Within r²SCAN, Ba2HfZrO6 (Fm-3m) (at 600 K) is found to have a third-order force as a percentage of the second-order force for classical thermal displacements of 19, a four-phonon percentage of the total scattering rate of heat-carrying phonons of 32 and a percentage of lattice thermal conductivity from wave-like tunnelling of 22.
Ta (Im-3m) (at 300 K) was studied in r²SCAN, where its third-order force as a percentage of the second-order force for classical thermal displacements equals 12, its four-phonon percentage of the total scattering rate of heat-carrying phonons equals 22 and its percentage of lattice thermal conductivity from wave-like tunnelling equals 0.00.